DFT results

r2SCAN predicts that rhombohedral ScCu₁₇Ag (R3m, rhombohedral) has a density of 8.43 g/cm³, an energy above competing phases of 95 meV/atom, a cohesive energy of 3.82 eV/atom and a states at Fermi level of 0.35 per eV per atom.

r2SCAN predicts that tetragonal Mg₂SnSiN₄ (I-42m, tetragonal) has an electron density of states mass of 0.26 m_e, an effective density of conduction states at 300 K of 3.3e+18 per cm³, a distance to the next conduction band of 1.01 eV, a hole mass of 1.5 m_e, a hole density of states mass of 4.3 m_e and an effective density of valence states at 300 K of 2.2e+20 per cm³.

HSE06 + SOC predicts that holes in BaGeB2S6 (P1) has a highest power factor over relaxation time (300 K) of 22 ×10¹⁰ W/(m K² s), a highest power factor over relaxation time (600 K) of 27 ×10¹⁰ W/(m K² s) and a highest power factor over relaxation time (900 K) of 27 ×10¹⁰ W/(m K² s).

r2SCAN gives hexagonal La₃Ni₃Bi (P6₃/m, hexagonal) a unscreened plasma energy of free electrons of 2.61 eV, a least unscreened plasma energy over polarisations of 1.65 eV, a lowest plasmon of 12.21 eV, a sunlight absorbed by an opaque piece of 47 %, a daylight through a 10 nm film of 24 % and a width of hyperbolic range of 0.00 eV.